Simulation summary

| Formula | Symmetry | System | Functional | Remark | Result |
|---|---|---|---|---|---|
| Au2AgNiIn2 | C2 | +3% biaxial strain in the (010) plane | PBEsol+DMFT | - | largest lasting moment of a d shell in the paramagnet 0.118 μB; largest instantaneous moment of a d shell 0.981 μB; mass enhancement of the quasiparticles 1.310 |
| HfFePd6 | P63/mmc | - | PBEsol+DMFT | - | largest lasting moment of a d shell in the paramagnet 3.008 μB; largest instantaneous moment of a d shell 3.111 μB |
| CaCrP2O7 | P-1 | neutral O vacancy (site 1 of 7), 44-atom cell | PBEsol+DMFT | not the ground state | largest lasting moment of a d shell in the paramagnet 3.953 μB; largest instantaneous moment of a d shell 4.006 μB |
| Nb2MoVS8 | Pmm2 | - | PBEsol+DMFT | - | largest lasting moment of a d shell in the paramagnet 0.737 μB; largest instantaneous moment of a d shell 1.893 μB; mass enhancement of the quasiparticles 1.450 |
| CoCuAl4 | C2/m | - | PBEsol+DMFT | - | largest lasting moment of a d shell in the paramagnet 0.065 μB; largest instantaneous moment of a d shell 1.341 μB; mass enhancement of the quasiparticles 1.127 |
| ordered V2Te0.5Se0.5 | No. 74 | - | PBEsol+DMFT | - | largest lasting moment of a d shell in the paramagnet 0.313 μB; largest instantaneous moment of a d shell 1.933 μB; mass enhancement of the quasiparticles 1.322 |
| Co2Ge3O8 | C2/m | (100) surface, 4.8 Å film | PBEsol+DMFT | - | largest lasting moment of a d shell in the paramagnet 2.875 μB; largest instantaneous moment of a d shell 2.897 μB |
| MnSe | I-4m2 | neutral Se interstitial, 32-atom cell | PBEsol+DMFT | - | largest lasting moment of a d shell in the paramagnet 4.761 μB; largest instantaneous moment of a d shell 4.786 μB |
| NbMoAl6 | P4/mmm | -4.5% uniaxial strain along [001] | PBEsol+DMFT | - | largest lasting moment of a d shell in the paramagnet 0.510 μB; largest instantaneous moment of a d shell 1.756 μB; mass enhancement of the quasiparticles 1.541 |
| TiNiCo6 | No. 123 | ordering with P4/mmm symmetry, 67% of pairs unlike | PBEsol+DMFT | - | largest lasting moment of a d shell in the paramagnet 0.535 μB; largest instantaneous moment of a d shell 1.612 μB; mass enhancement of the quasiparticles 1.881 |
| Cd2CoPtN | P4/mmm | - | PBEsol+DMFT | - | largest lasting moment of a d shell in the paramagnet 1.141 μB; largest instantaneous moment of a d shell 1.741 μB; mass enhancement of the quasiparticles 2.938 |
| ZrFe2In5 | I4/mmm | - | PBEsol+DMFT | - | largest lasting moment of a d shell in the paramagnet 1.893 μB; largest instantaneous moment of a d shell 2.325 μB; mass enhancement of the quasiparticles 4.130 |